Computed values

YSc2Au2 in P4/mbm was studied in DFT-r2SCAN, where its energy above the convex hull equals 119 meV per atom, its atomisation energy per atom equals 4.50 eV/atom, its DOS(EF) equals 1.23 per eV per atom, its bare Sommerfeld coefficient equals 14.55 mJ/(mol K²), its mass per unit volume equals 8.58 g cm⁻³ and its DFT+SOC formation energy equals -0.733 eV/atom. Within DFT-r2SCAN, Zr3GeO in Cmcm is found to have an energy above the convex hull of 27 meV per atom, an atomisation energy per atom of 6.38 eV/atom, a DOS(EF) of 0.35 per eV per atom, a bare Sommerfeld coefficient of 4.15 mJ/(mol K²) and a mass per unit volume of 7.17 g cm⁻³. GdNi2P2 in I4/mmm was studied in PBEsol+DMFT, where its electronic heat capacity coefficient equals 4.370 mJ/(mol K²). La2Pd3PtZn4 in P-4m2 was studied in DFT-r2SCAN, where its energy above the convex hull equals 45 meV per atom, its atomisation energy per atom equals 3.89 eV/atom, its DOS(EF) equals 0.48 per eV per atom, its bare Sommerfeld coefficient equals 11.4 mJ/(mol K²), its mass per unit volume equals 9.08 g cm⁻³ and its DFT+SOC formation energy equals -0.713 eV/atom. Tl3SbO7 in Cmcm was studied in DFT-r2SCAN, where its energy above the convex hull equals 5 meV per atom, its atomisation energy per atom equals 3.64 eV/atom, its DOS(EF) equals 0.03 per eV per atom, its bare Sommerfeld coefficient equals 0.8 mJ/(mol K²), its mass per unit volume equals 9.63 g cm⁻³ and its DFT+SOC formation energy equals -0.997 eV/atom. Within PBEsol+DMFT, La3FeSb in P4mm is found to have an electronic heat capacity coefficient of 11.325 mJ/(mol K²). Within r²SCAN, harmonic, at constant volume, Ta3Ru8Al5 in Pm-3m is found to have a harmonic heat capacity at 298 K by r2SCAN of 360 J/(mol K). YCu2Au4 in I4/mmm was studied in DFT-r2SCAN, where its energy above the convex hull equals 52 meV per atom, its atomisation energy per atom equals 4.06 eV/atom, its DOS(EF) equals 0.46 per eV per atom, its bare Sommerfeld coefficient equals 7.56 mJ/(mol K²), its mass per unit volume equals 13.55 g cm⁻³ and its DFT+SOC formation energy equals -0.419 eV/atom. Rb2KCdF6 in P2_1/c was studied in DFT-r2SCAN, where its energy above the convex hull equals 17 meV per atom, its atomisation energy per atom equals 3.40 eV/atom, its DOS(EF) equals 0.87 per eV per atom, its bare Sommerfeld coefficient equals 20.5 mJ/(mol K²) and its mass per unit volume equals 3.81 g cm⁻³. Ca2PdSi2 in P4/mbm was studied in DFT-r2SCAN, where its energy above the convex hull equals 94 meV per atom, its atomisation energy per atom equals 4.17 eV/atom, its DOS(EF) equals 0.22 per eV per atom, its bare Sommerfeld coefficient equals 2.60 mJ/(mol K²) and its mass per unit volume equals 3.98 g cm⁻³. Within DFT-r2SCAN, Na4UHf3S8 in R-3m is found to have an energy above the convex hull of 45 meV per atom, an atomisation energy per atom of 4.96 eV/atom, a DOS(EF) of 0.24 per eV per atom, a bare Sommerfeld coefficient of 9.1 mJ/(mol K²), a mass per unit volume of 5.74 g cm⁻³ and a DFT+SOC formation energy of -1.672 eV/atom. Ba4As2I in R-3m was studied in r²SCAN+rVV10, where its energy above the convex hull equals 41 meV per atom, its atomisation energy per atom equals 3.81 eV/atom, its DOS(EF) equals 0.24 per eV per atom, its bare Sommerfeld coefficient equals 3.92 mJ/(mol K²), its mass per unit volume equals 4.24 g cm⁻³ and its DFT+SOC formation energy equals -1.457 eV/atom. Within DFT-r2SCAN, Zn3Ta2O8 in C2/c is found to have an isochoric heat capacity CV at T = 50 K of 47 J/(mol K), an isochoric heat capacity CV at T = 100 K of 110 J/(mol K), an isochoric heat capacity CV at T = 200 K of 199 J/(mol K), an isochoric heat capacity CV at T = 298 K of 247 J/(mol K), an isochoric heat capacity CV at T = 600 K of 300 J/(mol K) and an isochoric heat capacity CV at T = 1000 K of 315 J/(mol K). La4Ni2Zn2BC in I4/mmm was studied in PBEsol+DMFT, where its electronic heat capacity coefficient equals 17.57 mJ/(mol K²). Within DFT-r2SCAN, Ca4Rh in Pm-3m is found to have an energy above the convex hull of 56 meV per atom, an atomisation energy per atom of 2.95 eV/atom, a DOS(EF) of 0.74 per eV per atom, a bare Sommerfeld coefficient of 8.70 mJ/(mol K²) and a mass per unit volume of 2.50 g cm⁻³. Within PBEsol+DMFT, CaRh2TlSn in I4mm (at 5 GPa) is found to have an electronic heat capacity coefficient of 4.930 mJ/(mol K²). Sc2ZnAl5 in Pbam was studied in DFT-r2SCAN, where its energy above the convex hull equals 0.0 meV per atom, its atomisation energy per atom equals 3.91 eV/atom, its DOS(EF) equals 0.30 per eV per atom, its bare Sommerfeld coefficient equals 5.60 mJ/(mol K²) and its mass per unit volume equals 3.56 g cm⁻³. Within PBEsol+DMFT, vanadium(II) oxide (VO) in P4/nmm ([100], [001] shear strain component = +0.75%) is found to have an electronic heat capacity coefficient of 5.798 mJ/(mol K²). Within r²SCAN+rVV10, rock salt holmium monobismuthide (HoBi) is found to have an isochoric heat capacity CV at T = 50 K of 29.0 J/(mol K), an isochoric heat capacity CV at T = 100 K of 42.8 J/(mol K), an isochoric heat capacity CV at T = 200 K of 48.0 J/(mol K), an isochoric heat capacity CV at T = 298 K of 49.0 J/(mol K), an isochoric heat capacity CV at T = 600 K of 49.6 J/(mol K) and an isochoric heat capacity CV at T = 1000 K of 49.8 J/(mol K). Y4SiI5 in C2/m was studied in r²SCAN+rVV10, where its energy above the convex hull equals 0.0 meV per atom, its atomisation energy per atom equals 4.33 eV/atom, its DOS(EF) equals 0.34 per eV per atom, its bare Sommerfeld coefficient equals 8.0 mJ/(mol K²), its mass per unit volume equals 5.10 g cm⁻³ and its DFT+SOC formation energy equals -1.370 eV/atom. Within DFT-r2SCAN, copper monochloride (CuCl) in Pa-3 is found to have a lattice vibrational entropy at 50 K of 11.0 J/(mol K), a lattice vibrational entropy at 100 K of 29.6 J/(mol K), a lattice vibrational entropy at 200 K of 57.8 J/(mol K), a lattice vibrational entropy at 298 K of 76.2 J/(mol K), a lattice vibrational entropy at 600 K of 110.2 J/(mol K) and a lattice vibrational entropy at 1000 K of 135.6 J/(mol K). Experimentally, CuCl (F-43m) has a standard entropy of 86.2 J/(mol K) (298 K). Within DFT-r2SCAN, Ac2CoSi3 in Fmmm is found to have an energy above the convex hull of 9 meV per atom, an atomisation energy per atom of 4.92 eV/atom, a DOS(EF) of 0.43 per eV per atom, a bare Sommerfeld coefficient of 6.06 mJ/(mol K²), a mass per unit volume of 7.15 g cm⁻³ and a DFT+SOC formation energy of -0.626 eV/atom. Within PBEsol+DMFT, CuOF in C2/m is found to have an electronic heat capacity coefficient of 2.373 mJ/(mol K²). Y18.2Si10.5Zr7.6O63.6 glass was studied in r²SCAN+rVV10 (remark: a learned potential made the glass), where its vibrational entropy S_vib at 300 K equals 2.23 k_B per atom and its vibrational zero-point energy equals 75.5 meV per atom.